Simulation summary

Compound & Space group & Case & Method & Result \\
\hline
Mn3Ga2Al & Cmmm & +3% shear strain between [010] and [001] & r2SCAN & magnetic moment per atom 1.40 μB/atom \\
fcc Au (100) with a tetragonal Mn2Au (001) overlayer & - & - & r²SCAN+rVV10 & work of separation (WoS) 3.47 J/m^2; smallest cross-interface atomic separation 2.65 angstrom; contact potential -1.27 eV \\